r²SCAN predicts that a random solid solution of (InₓSc₁₋ₓ)₂O₃ (x = 0.625) (#206) has a mixing energy of 23.0 meV/atom, an interaction parameter of 0.245 eV per shared site, a density of 5.90 g/cm³ and a volume above Vegard's law of 0.2 %. r2SCAN+U gives Co2B2O5 (P-1) a magnetic moment of 0.0 μB per atom. r2SCAN with HSE06 band edges predicts that a nitrogen-for-oxygen substitution (N_O) in Mg₂CdO₃ (#164) (2d (1/3, 2/3, z) with z = 0.81) has an emission width at 300 K (hole capture at charge -1) of 0.54 eV. r2SCAN with HSE06 band edges gives a native oxygen interstitial (Oᵢ) in K₃NaTh₂O₆ (#15) (at the chemical potential limit most favorable to the defect) (remark: further charges may be stable) a formation energy with Fermi level in mid gap of 1.28 eV. r²SCAN predicts that Mn₂TiSn (#225) has an absorption of a small sphere in water (400 to 700 nm) of 17 μm²/μm³ and an absorption of a small sphere in water (700 to 1350 nm) of 5.3 μm²/μm³. r²SCAN predicts that HfNi4Al3 (R-3m) has an absorption of a small sphere in water (400 to 700 nm) of 17 μm²/μm³ and an absorption of a small sphere in water (700 to 1350 nm) of 7.1 μm²/μm³. HSE06 predicts that wolframite-type ScTaO₄ (remark: without LO-TO splitting) has a highest zone-center phonon of 841 cm⁻¹. r²SCAN gives Be3W on amorphous HfO2 (remark: a learned potential made the glass; this method failed a lab check: effective work function on HfO₂) an effective work function of 3.669 eV. r²SCAN gives Nb₁₂PdIn₃ (#47) a plasma frequency of 2.60 eV, a rms Fermi velocity of 1.89 ×10⁵ m/s, a resistivity times mean free path of 15.5 ×10⁻¹⁶ Ω m², a lowest plasma frequency of 1.98 eV, a highest plasma frequency of 3.05 eV and a resistivity times mean free path along best axis of 11.6 ×10⁻¹⁶ Ω m². r²SCAN predicts that LiCuTe (#129) has a density of 5.34 g/cm³, an energy above competing phases of 108 meV/atom and a cohesive energy of 3.11 eV/atom. r²SCAN predicts that LaAgAu₂Al₂ (#164) has a states at Fermi level with spin-orbit coupling of 0.46 per eV per atom. r2SCAN+rVV10 predicts that C₁₅H₁₅NO₄ (#2) has an electron mass (along a) of 1.0 m_e. r2SCAN+rVV10 with HSE06 band edges gives F on Se's site in Li2In2SiSe6 (Cc) (site 4a at 0.46 0.25 0.3) a unpaired electrons (charge +1) of 0.00, a unpaired electrons (charge 0) of 1 and a unpaired electrons (charge -1) of 0.00. r2SCAN+rVV10 gives La₂MgCoTe (#123) a mean Bader basin volume (La) of 24.8 Å³, a mean Bader basin volume (Mg) of 9.2 Å³, a mean Bader basin volume (Co) of 27.5 Å³ and a mean Bader basin volume (Te) of 44.9 Å³. r2SCAN+U+rVV10 gives TiCl₃ (#15) a magnetic moment of 0.0 μB per atom. r2SCAN+rVV10 predicts that the M′-fergusonite-type YTaO₄(1̄11)/Cr(110) interface has a spacing of 1.30 Å. r²SCAN predicts that KNa2Sb (Fm-3m) has a volume of 29 Å³ per atom. Boltzmann equation in PET-MAD, on a structure that the potential relaxed and DFT didn't predicts that MgZnSe₂ (#115) (temperature: 300) has a mean lattice thermal conductivity at 300 K by the Boltzmann equation in a learned potential of 13.63 W/(m K), a lattice thermal conductivity in its best direction at 300 K by the Boltzmann equation in a learned potential of 15.18 W/(m K), a lattice thermal conductivity in its worst direction at 300 K by the Boltzmann equation in a learned potential of 10.54 W/(m K), a ratio of the best direction's lattice thermal conductivity to the worst's at 300 K by the Boltzmann equation in a learned potential of 1.44, a mean lattice thermal conductivity with one isotope of each element at 300 K by the Boltzmann equation in a learned potential of 14.52 W/(m K) and a mean width of the phonons, as a share of their frequency, at 300 K by the Boltzmann equation in a learned potential of 0.74 %. HSE06 gives a Ge₂TeSe(110) slab (#26) (terminated by Ge₂TeSe over Ge₂TeSe, from the bulk band edges) a surface ionization energy of 4.4 eV. r²SCAN gives TiMoTc₂ (#225) a resistivity at 300 K of a square wire 8 nm wide in r2SCAN, with any correction for spin-orbit coupling of 33.8 μΩ cm, a Drude lifetime of the electrons at 300 K of 24.77 fs, a phonon-limited resistivity at 77 K by Ziman's formula in r2SCAN, with any correction for spin-orbit coupling of 1.06 μΩ cm, a plasma energy in r2SCAN of 4.28 eV, a rise of the phonon-limited resistivity with temperature at 300 K in r2SCAN, with any correction for spin-orbit coupling of 0.389 % per K and a ratio of the highest to the lowest resistivity by direction in r2SCAN, with any correction for spin-orbit coupling of 1.00. r2SCAN+U and HSE06 predicts that CaLaMnSnO₆ (#1) has a largest shear thickness coupling k2 of 0.3 %, a largest clamped film e31f of 0.35 C/m² and a largest harvesting figure of 0.66 GPa. PBEsol predicts that Zr₄Pd₄LiAg₃ (#44) has a formation energy of -0.5 eV per atom. r2SCAN with HSE06 band edges gives a zirconium-for-yttrium substitution (Zr_Y) in double perovskite Ba₂YSbO₆ (at the chemical potential limit most favorable to the defect) a formation energy with Fermi level in mid gap of -0.18 eV. r²SCAN predicts that TaIrZn (Cmcm) has a field gradient Vzz (Ta) of 10.8 ×10²¹ V/m², a quadrupole coupling size (Ta) of 825 MHz, a highest NQR line (Ta) of 177 MHz, a field gradient Vzz (Zn) of 9.02 ×10²¹ V/m² and a field gradient's asymmetry (Zn) of 0.01. r2SCAN+rVV10 predicts that TiNi4Al5 (P4/mmm) has a density of states within about 0.4 eV of the Fermi level of 0.487 states/eV per atom. LDA gives Al₅N₂P₃ (#160) (remark: doubtful: it includes the strain energy of another functional's geometry) a formation energy of -0.7 eV per atom. PET-OMat-S (machine-learned potential) gives VCrNi12In2 (I4/mmm) a bulk modulus of 176 GPa. N12 predicts that CdZn₃SeTe₃ (#160) has a formation energy of -0.4 eV per atom. r2SCAN+U gives Ba₃NpO₆ (#12) an energy above hull of 10 meV/atom and a density of 6.73 g/cm³. r²SCAN gives SrCu₂Zn₁₀ (#69) a nearest neighbours (Cu–Cu) of 2.48 Å, a nearest neighbours (Zn–Zn) of 2.48 Å, a nearest neighbours (Cu–Zn) of 2.52 Å and a nearest neighbours (Sr–Zn) of 3.18 Å. r²SCAN gives Ca₂Pd₄Sn₃Ge (#115) a resistivity times mean free path along worst axis of 33.7 ×10⁻¹⁶ Ω m². HSE06+D3 gives BiScO₄ (#13) a formation energy of -2.1 eV per atom.